[r²SCAN] NaSr3TaS6 in R-3c: E_form = -1.92 eV atom⁻¹
[r2SCAN+rVV10] LaCe3Th2P6 in C2/m: electronic density of states N(E_F) with SO coupling = 0.54 per eV per atom
[r²SCAN] Sc8C4N in R-3m: number of electrons outside the atoms per formula unit = 0.96
[rev-vdW-DF2] Ti5S4Se6 in C2/m: V/N = 20.4 A^3/atom
[r2SCAN+rVV10] BaSnP2Se8 in P-3: m_e* (DOS) = 0.16 m₀, conduction band effective density of states N_c at 300 K = 1.6e+18 cm^-3, energy of the next conduction band above the lowest one = 1.86 eV, m_h* = 1.2 m₀, hole DOS effective mass = 1.7 m₀, effective density of states for holes at T = 300 K = 5.7e+19 cm^-3
[r2SCAN+rVV10] melt-quenched amorphous Sb38Se62 (at.%) (remark: a learned potential made the glass; its conductivities tend to be high): Cahill minimum lattice thermal conductivity at 300 K = 0.28 W m⁻¹ K⁻¹, high-temperature limit of the Cahill-Pohl minimum thermal conductivity = 0.28 W m⁻¹ K⁻¹, compressional wave velocity = 2.34 km/s, v_T = 1.26 km/s
[r²SCAN] Y2Pt2In in P4/mbm, (100) facet, outermost layer half a plane of In, subsurface Pt: work function = 3.90 eV
[r²SCAN] L12 TiPd3: Ti 3d electron count per atom (filled states) = 2.7, occupied Ti 3d band centre relative to E_F = -3.12 eV, Pd 4d electron count per atom (filled states) = 9.3, occupied Pd 4d band centre relative to E_F = -3.84 eV
[GGA-PBEsol] W3Si4 in I4/mmm, Zn substituting for Si (10-fold site), 2.78% Zn: near-Fermi-level density of states (DOS, window half-width ≈ 0.4 eV) = 0.234 states/eV per atom
[r²SCAN] ZrGaAl in Pnma: unscreened plasma energy of the conduction electrons = 2.44 eV, lowest unscreened intraband plasma energy over electric-field directions = 2.36 eV, lowest plasmon frequency = 15.89 eV, total solar absorptance of an opaque surface = 45 %, luminous transmittance of a 10 nm thick film = 20 %, hyperbolic window width = 0.00 eV
[r²SCAN] LiBaPu2N4 in Cmcm: density of electronic states at ε_F = 0.18 per eV per atom
[MS-PBEl] Mg3ZrAu4 in Im-3m, on the lattice of Mg3ZrIr4: computed VBM–CBM gap = 0.00 eV
[GGA-PBEsol] Zr3SnO8 in P-43m: V/N = 11.1 A^3/atom
[r2SCAN+U] CaMnSbO6 in P-31c: average phonon wavenumber = 359 cm-1, Debye temp. (from avg. phonon frequency) = 690 K, largest phonon band gap = 85 cm-1, zero-point energy (ZPE) = 66.8 meV per atom, c_V(298 K) = 0.547 kJ/(kg K)
[r²SCAN] YRuSb2 in P4/nmm: mean Bader basin volume V_Bader of Y = 15.9 Å³, mean Bader basin volume V_Bader of Ru = 19.6 Å³, mean Bader basin volume V_Bader of Sb = 28.3 Å³
[r2SCAN + spin-orbit coupling] LiY3Si2O8F2 in C2/c, positive charge carriers (holes) (remark: The holes are so heavy that they may hop rather than move in bands, which the calculation assumes): S (600 K, doping 1e+18 cm⁻³) = 776 μV/K, S (600 K, doping 1e+19 cm⁻³) = 578 μV/K, S (600 K, doping 1e+20 cm⁻³) = 379 μV/K, S (600 K, doping 1e+21 cm⁻³) = 181 μV/K